{"compound": "HfN(100) [Fm-3m]/Mo(100) [Im-3m] interface", "method": "r2SCAN+rVV10", "work of separation W_sep [J/m2]": 5.98, "minimum interfacial distance [Å]": 2.21, "contact potential difference Φ(HfN) − Φ(Mo) [eV]": -1.69}